DFT results

Pb3SnO in #221 was studied in HISS, where its N(E) within ~0.4 eV of E_F equals 0.254 states/eV per atom and its highest zone-center phonon frequency of the computed cell equals 75.88 cm-1.
Within HISS, CuAg2Sn3Sb3 in #146 is found to have a N(E) within ~0.4 eV of E_F of 0.363 states/eV per atom.
Au incorporated on the Rh sublattice (Au_Rh) (14-fold site) in Rh3Ga4 in #166 (1 in 12) was studied in r²SCAN, where its N(E) within ~0.4 eV of E_F equals 0.368 states/eV per atom.
Within v2-sregTM, Se substituting for As (site 3 of 5) in Mo4P3As5 in Cm (1 in 15) is found to have a N(E) within ~0.4 eV of E_F of 0.377 states/eV per atom.
Within LDA, Ni3Nb2S8 in #164 (remark: not the ground state) is found to have a N(E) within ~0.4 eV of E_F of 0.808 states/eV per atom and a largest on-site spin moment of 0.001 Bohr magnetons.
Within vdW-DF2, V3C2Si in #194 is found to have a N(E) within ~0.4 eV of E_F of 0.799 states/eV per atom.
Within r²SCAN, Y3AsS2 in #164 is found to have a N(E) within ~0.4 eV of E_F of 0.367 states/eV per atom.
Mg6Pd8SbAs in #10 (+1% biaxial strain in the (001) plane) was studied in r²SCAN, where its N(E) within ~0.4 eV of E_F equals 0.320 states/eV per atom, its energy relative to the unstrained structure equals 2.099 meV per atom and its mean biaxial stress (tension positive) equals 2.083 GPa.
VIn2Ga2 in #69 was studied in PBEsol, where its N(E) within ~0.4 eV of E_F equals 0.799 states/eV per atom, its spin polarisation near the Fermi level equals -16.46 %, its largest on-site spin moment equals 0.507 Bohr magnetons and its alloy formation enthalpy from the Im-3m parent compounds VGa4 and VIn4 equals 13.30 meV per atom.
Ta4V4Pd in #8 was studied in AM05, where its N(E) within ~0.4 eV of E_F equals 1.047 states/eV per atom.
Pd3AuTe8 in #12 was studied in r²SCAN+rVV10+SOC, where its N(E) within ~0.4 eV of E_F equals 0.499 states/eV per atom.
Lu incorporated on the Ti sublattice (Lu_Ti) in L12 TiPt3 in #221 (1 in 8) was studied in r²SCAN-L (remark: doubtful), where its N(E) within ~0.4 eV of E_F equals 0.522 states/eV per atom.
Y4CdPdAg2 in #129 (2 + 2 superlattice) was studied in r²SCAN, where its N(E) within ~0.4 eV of E_F equals 0.655 states/eV per atom.
Within PBEsol, a neutral Co vacancy defect (Vac_Co) (site 2 of 2) in MoRu4Co3 in #35 (32-atom cell) is found to have a N(E) within ~0.4 eV of E_F of 1.199 states/eV per atom, a spin polarisation near the Fermi level of 0.21 %, a total spin moment m_s of the cell of 2.703 Bohr magnetons and a largest on-site spin moment of 0.657 Bohr magnetons.
La incorporated on the Ba sublattice (La_Ba) in BaYIn2 in #123 (1 in 8) was studied in HISS, where its N(E) within ~0.4 eV of E_F equals 0.516 states/eV per atom.
ZrPt6Ag in P4/mmm was studied in r²SCAN, where its N(E) within ~0.4 eV of E_F equals 0.769 states/eV per atom.
Within AM05, a neutral Fe-on-Al antisite defect (Fe_Al) in Zr6FeAl2 in #189 (27-atom cell) is found to have a N(E) within ~0.4 eV of E_F of 1.146 states/eV per atom.
Within r²SCAN+SOC, Pb incorporated on the Ca sublattice (Pb_Ca) in CaYSc2Se4 in #10 (1 in 4) is found to have a N(E) within ~0.4 eV of E_F of 0.558 states/eV per atom.
Within r²SCAN, Ta3NbAs4S4 in #6 is found to have a N(E) within ~0.4 eV of E_F of 0.587 states/eV per atom.
Au substituting for Pd (site 1 of 3) in PtPd5Ag4 in P4/mmm (1 in 20) was studied in GAM, where its N(E) within ~0.4 eV of E_F equals 0.761 states/eV per atom.
Al3P2As in #12 (Immm order) was studied in LAK, where its N(E) within ~0.4 eV of E_F equals 0.258 states/eV per atom.
Au3Ag2In in P-6m2 was studied in r²SCAN+SOC, where its N(E) within ~0.4 eV of E_F equals 0.299 states/eV per atom.
Cd4Sn2S3Se3 in #8 was studied in BLYP, where its N(E) within ~0.4 eV of E_F equals 0.134 states/eV per atom.
Ta incorporated on the Ti sublattice (Ta_Ti) (site 2 of 2) in Ti3SnC in #12 (1 in 18) was studied in PBEsol, where its N(E) within ~0.4 eV of E_F equals 0.975 states/eV per atom.